Calculated properties

Compound	Space group	Theory	Result
ZnMoF6	R-3	PET-OMat-S (machine-learned potential)	cell volume (hexagonal axes) 348.7 Å³; number of atoms in the cell 24; volume per atom 14.53 Å³
rhombohedral LaAlO3	R-3c	DFT-r2SCAN	cell volume (hexagonal axes) 327.3 Å³; number of atoms in the cell 30; volume per atom 10.91 Å³
BaSrZr2O6	P4/mmm	MACE-MPA-0 (machine-learned potential)	cell volume 151.0 Å³; number of formula units Z 1
PtSeO4	Cmcm	r2SCAN+rVV10	cell volume (Z = 4) 281.9 Å³
CuFe2F8·2H2O	C2/c	r2SCAN+U	cell volume (Z = 4) 735.8 Å³
V5MnFe4	P4/mmm	MACE-MPA-0 (machine-learned potential)	cell volume (10 atoms) 118.2 Å³
Si4Ge3C	P-43m	DFT-PBEsol	cell volume (Z = 1) 144.6 Å³; volume per atom 18.08 Å³
Hf2TaTiO8	C222	DFT-PBEsol	cell volume (Z = 2) 313.2 Å³
Ta2NbRu3	P4/mmm	DFT-PBEsol	cell volume (Z = 1) 93.36 Å³
Zr2Si2Te3S4	P-1	r2SCAN+rVV10	cell volume (22 atoms) 626.1 Å³
In4SbTe3	Pm-3m	r2SCAN+rVV10	cell volume (Z = 1) 233.3 Å³; volume per atom 29.16 Å³
Y5ON4	I4/m	DFT-r2SCAN	cell volume 289.0 Å³; number of atoms in the cell 20
Ca2AlNbO6	P21/c	r2SCAN+D4	cell volume (20 atoms) 219.8 Å³
LuH2Cl	P6/mmm	DFT-PBEsol	cell volume 59.32 Å³; number of atoms in the cell 4
CsCuS	Cmcm	DFT-r2SCAN	cell volume 405.4 Å³; number of formula units Z 4
TaNbNi6	Pmm2	DFT-PBE	cell volume 98.95 Å³; number of atoms in the cell 8; volume per atom 12.37 Å³